First-principles data

ScSbSe$_{3}$ (No. 11), +2% uniaxial strain along [100], other dimensions held by DD-RSH-CAM -> calculated energy band gap 1.24 eV
SrCaPt$_{2}$Zn$_{2}$ (No. 164) by r2SCAN meta-GGA -> lightness (L*) 77, redness (a*) -4, colour coordinate b* 2, C* 5
Pd$_{0.067}$B$_{0.933}$N (No. 194), random mixed crystal by r2SCAN+rVV10 (remark: The cell didn't keep the structure that is given, since its atoms moved up to 1.4 Å from their sites and it was strained by 8%, so its values are those of a distorted form) -> site-averaged size of the atomic-sphere spin moment on palladium 0.31 μB
LiV(HPO4)2 (P21212) by r2SCAN+U+rVV10 -> cell volume per atom 9.8 Å³/atom
BeB2O4 (R-3) by HSE06 hybrid DFT -> bulk modulus calculated with the HSE06 hybrid functional 271 GPa, HSE06 shear modulus G 175 GPa, elastic modulus E at the HSE06 level 431 GPa
Mg$_{3}$SeS$_{2}$ (No. 71), substitutional N on the S site, in the growth that favours it most by r2SCAN with HSE06 band edges (remark: further charges may be stable) -> formation energy E$_{f}$ of the defect with charge +1 for a Fermi level at the top of the valence band 2.38 eV, formation energy E$_{f}$ of the defect with charge 0 for a Fermi level at the top of the valence band 2.36 eV, formation energy E$_{f}$ of the defect with charge -1 for a Fermi level at the top of the valence band 2.76 eV
NaSmW$_{2}$O$_{8}$ (No. 82) by r2SCAN meta-GGA -> density 7.08 g/cm^3, signed distance to the hull of all other phases (positive above) -35 meV atom⁻¹
Zn$_{3}$MnSe$_{4}$ (No. 215) by r2SCAN meta-GGA -> highest phonon frequency ω$_{max}$ 257 1/cm, frequency of the highest longitudinal optical (LO) mode at the Γ point 257 1/cm, mean phonon frequency 147 1/cm, Debye temperature θ$_{D}$ from the average phonon frequency 281 K, maximum phonon gap width Δω$_{max}$ 29 1/cm, ZPVE 27.3 meV atom⁻¹